With r2SCAN, we obtain for Al2ReSi (P4_2/mnm, No. 136) a magnetic moment of 0.00 μB/formula unit.

Calculations on YCoF5 (C2/c) with PBEsol (remark: other calculations of this phase find no net moment) yield a magnetic moment of 3.00 μB/formula unit.

Calculations on Pt6MoNb (P4/mmm, No. 123) with MVS yield a magnetic moment of 3.19 μB/formula unit.

With r2SCAN, we obtain for Nb2VSnO8 (Imm2) (remark: another spin order may be lower) a magnetic moment of 2.81 μB/formula unit.

Calculations on Co4SiGe (P4/mmm, No. 123) with PBEsol (remark: doubtful; another spin order may be lower) yield a magnetic moment of 0.83 μB/formula unit.

With SOGGA11, we obtain for ScCoPt2 (P4/mmm) (remark: other calculations of this phase find no net moment) a magnetic moment of 1.63 μB/formula unit.

Calculations on Na4ClF5 (R-3m, No. 166) with r2SCAN+rVV10 yield a magnetic moment of 0.00 μB/formula unit.

With r2SCAN, we obtain for BeSiAsP (Cc, No. 9) a magnetic moment of 0.00 μB/formula unit.